trigonal I2 S1 Sr2 (space group No. 164) by r²SCAN+D3(BJ) => volume of the conventional unit cell 185.3 Å³, number of atoms in the cell 5, volume per atom 37.06 Å³
monoclinic Lu1 O7 Sc1 Ti2 (space group No. 12) by DFT (r2SCAN) => volume of the conventional unit cell 602.9 Å³, number of atoms in the cell 44
monoclinic Ag3 F7 Ru1 (space group No. 8) by DFT (r2SCAN) => volume of the conventional unit cell (22 atoms) 302.9 Å³
orthorhombic Ag2 Ge1 S2 Te1 (space group No. 44) by r²SCAN+D3(BJ) => volume of the conventional unit cell 297.5 Å³, number of atoms in the cell 12
orthorhombic Cu1 Ge1 P2 (space group No. 26) by DFT (r2SCAN) => volume of the conventional unit cell (8 atoms) 148.1 Å³, volume per atom 18.51 Å³
cubic F6 Hg1 Mn1 Rb2 (space group No. 225) by DFT-PBEsol => volume of the conventional unit cell (Z = 4) 768.6 Å³, volume per atom 19.21 Å³
hexagonal Al1 Au2 Zn1 (space group No. 194) by DFT (LDA) => volume of the conventional unit cell 131.8 Å³, number of formula units Z 2
orthorhombic In2 Se1 Sn1 (space group No. 43) by MACE-MPA-0 (machine-learned potential) => volume of the conventional unit cell (32 atoms) 1071 Å³
PdAuBr4 (space group P-1) by r²SCAN+rVV10 => volume of the conventional unit cell 329.9 Å³, number of formula units Z 2, volume per atom 27.49 Å³
monoclinic B1 C1 Hf1 Zr2 (space group No. 15) by vdW-DF3-opt1 => volume of the conventional unit cell (20 atoms) 317.4 Å³
triclinic Ba1 Mn3 O12 V4 (space group No. 1) by PBE+U => volume of the conventional unit cell 221.6 Å³, number of formula units Z 1
AlGa3N4 (space group P-43m) by LAK => volume of the conventional unit cell 91.38 Å³, number of formula units Z 1